First-principles data

LuCoSn in #62 by r²SCAN -> states at the Fermi level per eV per atom of its element (Lu 5d) 0.55, states at the Fermi level per eV per atom of its element (Lu 4f) 0.002, states at the Fermi level per eV per atom of its element (Co 3d) 0.82, states at the Fermi level per eV per atom of its element (Sn 5s) 0.012, states at the Fermi level per eV per atom of its element (Sn 5p) 0.20
YInGe in #63 by r²SCAN -> states at the Fermi level per eV per atom of its element (Y 4d) 0.38, states at the Fermi level per eV per atom of its element (In 5s) 0.080, states at the Fermi level per eV per atom of its element (In 5p) 0.091, states at the Fermi level per eV per atom of its element (Ge 4s) 0.023, states at the Fermi level per eV per atom of its element (Ge 4p) 0.33
PtAu₂Zn₄ in #65 by r²SCAN -> states at the Fermi level per eV per atom of its element (Pt 5d) 0.17, states at the Fermi level per eV per atom of its element (Au 5d) 0.068, states at the Fermi level per eV per atom of its element (Zn 3d) 0.006
Ca₃LaCo₈P₈ in #123 by r²SCAN -> states at the Fermi level per eV per atom of its element (Ca 3d) 0.30, states at the Fermi level per eV per atom of its element (La 5d) 0.79, states at the Fermi level per eV per atom of its element (La 4f) 0.11, states at the Fermi level per eV per atom of its element (Co 3d) 0.65, states at the Fermi level per eV per atom of its element (P 3p) 0.25
Fe₇GaN₂ in #225 by r²SCAN -> states at the Fermi level per eV per atom of its element (Fe 3d) 0.78, states at the Fermi level per eV per atom of its element (Ga 4s) 0.089, states at the Fermi level per eV per atom of its element (Ga 4p) 0.074, states at the Fermi level per eV per atom of its element (N 2p) 0.086
ScCo4Zn in F-43m by r²SCAN -> states at the Fermi level per eV per atom of its element (Sc 3d) 0.53, states at the Fermi level per eV per atom of its element (Co 3d) 1.13, states at the Fermi level per eV per atom of its element (Zn 3d) 0.012
Fe2CoCuN in P4/mmm by r²SCAN -> states at the Fermi level per eV per atom of its element (Fe 3d) 1.17, states at the Fermi level per eV per atom of its element (Co 3d) 0.96, states at the Fermi level per eV per atom of its element (Cu 3d) 0.23, states at the Fermi level per eV per atom of its element (N 2p) 0.11
Co₄RuAl₅ in #123 by r²SCAN -> states at the Fermi level per eV per atom of its element (Co 3d) 0.27, states at the Fermi level per eV per atom of its element (Ru 4d) 0.60, states at the Fermi level per eV per atom of its element (Al 3p) 0.095